First-principles data

Formula; Space group; Functional; Result
MgCo5Ga4; P4/mmm; DFT-r2SCAN; "E above hull 60 meV atom⁻¹; cohesive energy E_c 3.78 eV per atom; density of states at the Fermi energy 0.28 per eV per atom; unrenormalised electronic heat capacity coefficient 6.5 mJ/(mol K²); volumetric mass density 8.18 g/cm3"
Ba₃MnN₃; P6₃/m; DFT-r2SCAN; "E above hull 0.0 meV atom⁻¹; cohesive energy E_c 4.21 eV per atom; density of states at the Fermi energy 0.33 per eV per atom; unrenormalised electronic heat capacity coefficient 5.53 mJ/(mol K²); volumetric mass density 5.31 g/cm3"
CoNiZnAl; P4mm; DFT-r2SCAN; "E above hull 35 meV atom⁻¹; cohesive energy E_c 3.97 eV per atom; density of states at the Fermi energy 0.30 per eV per atom; unrenormalised electronic heat capacity coefficient 2.84 mJ/(mol K²); volumetric mass density 7.51 g/cm3"
Sc₃Ni₄Al₂; C2/m; DFT-r2SCAN; "E above hull 60 meV atom⁻¹; cohesive energy E_c 4.76 eV per atom; density of states at the Fermi energy 0.61 per eV per atom; unrenormalised electronic heat capacity coefficient 12.87 mJ/(mol K²); volumetric mass density 5.04 g/cm3"
NiPd3Se6; R3; DFT-r2SCAN; "E above hull 60 meV atom⁻¹; cohesive energy E_c 3.50 eV per atom; density of states at the Fermi energy 0.45 per eV per atom; unrenormalised electronic heat capacity coefficient 10.6 mJ/(mol K²); volumetric mass density 7.19 g/cm3"
LaPt2Zn; Pmmn; DFT-r2SCAN; "E above hull 50 meV atom⁻¹; cohesive energy E_c 5.16 eV per atom; density of states at the Fermi energy 0.35 per eV per atom; unrenormalised electronic heat capacity coefficient 3.32 mJ/(mol K²); volumetric mass density 11.9 g/cm3; spin-orbit-corrected formation energy per atom -0.933 eV per atom"
Cr4InAlC2; P-6m2; DFT-r2SCAN; "E above hull 30 meV atom⁻¹; cohesive energy E_c 4.44 eV per atom; density of states at the Fermi energy 0.41 per eV per atom; unrenormalised electronic heat capacity coefficient 7.68 mJ/(mol K²); volumetric mass density 6.13 g/cm3"
LaMg₂GaGe; I4mm; DFT-r2SCAN; "E above hull 18 meV atom⁻¹; cohesive energy E_c 3.39 eV per atom; density of states at the Fermi energy 0.39 per eV per atom; unrenormalised electronic heat capacity coefficient 4.60 mJ/(mol K²); volumetric mass density 4.85 g/cm3"
Cs₂AgPdF₆; Fm-3m; DFT-r2SCAN; "E above hull 0.0 meV atom⁻¹; cohesive energy E_c 3.50 eV per atom; density of states at the Fermi energy 0.15 per eV per atom; unrenormalised electronic heat capacity coefficient 3.6 mJ/(mol K²); volumetric mass density 5.73 g/cm3"
FeCo₄Ir₁₅; P4/mmm; DFT-r2SCAN; "E above hull 44 meV atom⁻¹; cohesive energy E_c 6.51 eV per atom; density of states at the Fermi energy 0.89 per eV per atom; unrenormalised electronic heat capacity coefficient 42.2 mJ/(mol K²); volumetric mass density 19.4 g/cm3; spin-orbit-corrected formation energy per atom 0.007 eV per atom"
YNi₆Pt₆; Immm; DFT-r2SCAN; "E above hull 46 meV atom⁻¹; cohesive energy E_c 5.44 eV per atom; density of states at the Fermi energy 0.75 per eV per atom; unrenormalised electronic heat capacity coefficient 22.9 mJ/(mol K²); volumetric mass density 14.58 g/cm3; spin-orbit-corrected formation energy per atom -0.335 eV per atom"
La5Pd6In11; Cmmm; DFT-r2SCAN; "E above hull 0.0 meV atom⁻¹; cohesive energy E_c 3.99 eV per atom; density of states at the Fermi energy 0.34 per eV per atom; unrenormalised electronic heat capacity coefficient 17.6 mJ/(mol K²); volumetric mass density 8.30 g/cm3"
Y₂Pd₅Ag; Pbam; DFT-r2SCAN; "E above hull 0.0 meV atom⁻¹; cohesive energy E_c 4.78 eV per atom; density of states at the Fermi energy 0.18 per eV per atom; unrenormalised electronic heat capacity coefficient 3.28 mJ/(mol K²); volumetric mass density 9.72 g/cm3"
HgSnSe; Cmme; r2SCAN+rVV10; "E above hull 43 meV atom⁻¹; cohesive energy E_c 2.58 eV per atom; density of states at the Fermi energy 0.13 per eV per atom; unrenormalised electronic heat capacity coefficient 0.90 mJ/(mol K²); volumetric mass density 8.30 g/cm3; spin-orbit-corrected formation energy per atom -0.266 eV per atom"
Mg5Ga; P-6m2; DFT-r2SCAN; "E above hull 64 meV atom⁻¹; cohesive energy E_c 1.92 eV per atom; density of states at the Fermi energy 0.37 per eV per atom; unrenormalised electronic heat capacity coefficient 5.16 mJ/(mol K²); volumetric mass density 2.46 g/cm3"
Sc₂TaFe₂; Cmmm; DFT-r2SCAN; "E above hull 136 meV atom⁻¹; cohesive energy E_c 5.03 eV per atom; density of states at the Fermi energy 0.62 per eV per atom; unrenormalised electronic heat capacity coefficient 7.25 mJ/(mol K²); volumetric mass density 7.29 g/cm3; spin-orbit-corrected formation energy per atom 0.030 eV per atom"